GaF<sub>3</sub> [Pm-3m]
functional: r2SCAN
effective mass of electrons: 0.42 m₀

La<sub>5</sub>Co<sub>2</sub>Au<sub>2</sub> [P-1]
functional: r2SCAN
average volume per atom: 26.5 A^3/atom

AgBiS<sub>2</sub> [R-3m], electrons as charge carriers
functional: HSE06+SOC
Seebeck coefficient α for a doping density of 1e+18/cm³ at 600 K: -502 μV/K
Seebeck coefficient α for a doping density of 1e+19/cm³ at 600 K: -334 μV/K
Seebeck coefficient α for a doping density of 1e+20/cm³ at 600 K: -145 μV/K
Seebeck coefficient α for a doping density of 1e+21/cm³ at 600 K: -54 μV/K

In3Ga2P2Sb3 [C2], -1.6% biaxial strain in the (010) plane
functional: MACE-MPA-0 (machine-learned potential)
strain energy per atom: 2.963 meV atom⁻¹
⟨σ<sub>∥</sub>⟩ (tension positive): -1.023 GPa

Ba<sub>2</sub>(Se<sub>2</sub>O<sub>5</sub>)(SeO<sub>3</sub>) [P-1]
functional: HSE06
calculated band gap: 4.72 eV

GeSn4SeTe4 [I4mm]
functional: r2SCAN
remark: doubtful: the cells may differ in a second way, such as a distortion that only some of them made, so their differences needn't come from the stated change
minimum optical phonon frequency ω<sub>min</sub> at the Γ point (imaginary modes negative): -91.33 1/cm

CaMgZn [P4/nmm]
functional: r2SCAN
average volume per atom: 24.8 A^3/atom

CsAgZnCl<sub>5</sub> [C2/c]
functional: r2SCAN+rVV10 shifted to the HSE06 gap
calculated blueshift of the absorption onset from the bandgap: 0.04 eV
energy at which direct absorption first reaches 10 per micrometre: 1.41 eV
η<sub>max</sub> of an ideal 0.5 μm thick solar cell (direct transitions only): 31.9 %

AgInTe2 [I-42d], (110) surface
functional: RPBE
remark: relaxed again to a volume 10% larger than its try's
ΔE_C (RPBE): 5.53 eV

Cu2MgSiSe2S2 [C2]
functional: HSE06+D3
calculated minimum direct band gap: 2.68 eV
volumetric mass density: 4.26 g cm⁻³
energy relative to competing phases: 17 meV atom⁻¹

La<sub>6</sub>CrGe<sub>2</sub>S<sub>14</sub> [P1], for T = 600 K
functional: r2SCAN
100 × F<sub>cubic</sub>/F<sub>harmonic</sub> at classical thermal displacements: 25
percent of heat-carrying phonon scattering due to four-phonon processes: 18
percentage contribution of tunneling to thermal conductivity: 32

SrNH [Pnma], electrons
functional: r2SCAN+SOC
Seebeck coefficient α for a doping density of 1e+18/cm³ at room temperature: -516 μV/K
Seebeck coefficient α for a doping density of 1e+19/cm³ at room temperature: -321 μV/K
Seebeck coefficient α for a doping density of 1e+20/cm³ at room temperature: -148 μV/K
Seebeck coefficient α for a doping density of 1e+21/cm³ at room temperature: -41 μV/K